1. LiAcFeH6 (P3m1): GGA-PBEsol cell volume V 86.18 Å³, number of atoms in the cell 9, volume per atom 9.576 Å³